Computed values

BiBO$_{3}$ [P2$_{1}$/c, no. 14] / hybrid DFT (HSE06) / HSE06 minimum same-k energy spacing from the lowest conduction band to the next near the conduction band minimum (up to 5 eV) 0.00 eV
ZnGa3ON3 [P3m1] / hybrid DFT (HSE06) / HSE06 minimum same-k energy spacing from the lowest conduction band to the next near the conduction band minimum (up to 5 eV) 2.31 eV